Computed values

r²SCAN run on Na2PbO2 (Pbcn) finished: me* along c = 0.99 m_e, me* along a = 1.2 m_e, electron effective mass along [010] = 1.5 m_e
r²SCAN+rVV10 with HSE06 band edges run on AgScP2Se6 (P-31c), Br on Se's site finished: PL band width W(300 K) for electron capture by the 0 state = 0.48 eV
r²SCAN+rVV10 run on MoTe2 (C2/m) finished: calculated Eg (with SOC) = 0.00 eV; vs measured: MoTe2 (2H): band gap 1.0 eV (bulk, approximate value)
r²SCAN run on MnNiAs2 (Pmn21) finished: Fermi-level DOS projected onto Mn 3d orbitals (per eV per Mn atom) = 0.43, Fermi-level DOS projected onto Ni 3d orbitals (per eV per Ni atom) = 0.52, Fermi-level DOS projected onto As 4s orbitals (per eV per As atom) = 0.044, Fermi-level DOS projected onto As 4p orbitals (per eV per As atom) = 0.31